Computed values

Compound  Space group  Method  Result
Al2Au4Y3  C2/m  DFT (r2SCAN)  stiffness coefficient c46 -12.0 GPa
BaSn(AsO4)2  C2/m  DFT (r2SCAN)  stiffness coefficient c44 38.9 GPa; stiffness coefficient c55 35.1 GPa; stiffness coefficient c66 33.3 GPa; stiffness coefficient c15 -15.7 GPa; stiffness coefficient c25 -14.8 GPa; stiffness coefficient c35 -17.0 GPa
Al5PdRhBa  Imm2  DFT (r2SCAN)  stiffness coefficient c44 36.3 GPa; stiffness coefficient c55 40.0 GPa; stiffness coefficient c66 63.4 GPa
SrBe2P2O8  P21/c  DFT (r2SCAN)  stiffness coefficient c46 -6.3 GPa
Ni2Hf2Mg3  Cmmm  DFT (r2SCAN)  stiffness coefficient c11 121 GPa; stiffness coefficient c12 54.4 GPa; stiffness coefficient c13 78.6 GPa; stiffness coefficient c22 103 GPa; stiffness coefficient c23 17.1 GPa; stiffness coefficient c33 147 GPa
N2O4IF5  P-1  r2SCAN+rVV10  stiffness coefficient c24 0.4 GPa; stiffness coefficient c25 0.4 GPa; stiffness coefficient c26 -3.9 GPa; stiffness coefficient c34 0.5 GPa; stiffness coefficient c35 -0.8 GPa; stiffness coefficient c36 2.4 GPa
C10H14ClMnN5O5  P-1  r2SCAN+rVV10  stiffness coefficient c44 11.7 GPa; stiffness coefficient c55 6.4 GPa; stiffness coefficient c66 6.0 GPa; stiffness coefficient c14 0.5 GPa; stiffness coefficient c15 -2.0 GPa; stiffness coefficient c16 -0.9 GPa
ZnPd6Ba2Si  R-3m  DFT (r2SCAN)  stiffness coefficient c11 134 GPa; stiffness coefficient c12 68.1 GPa; stiffness coefficient c13 66.2 GPa; stiffness coefficient c33 123 GPa; stiffness coefficient c44 19.9 GPa; stiffness coefficient c14 -8.6 GPa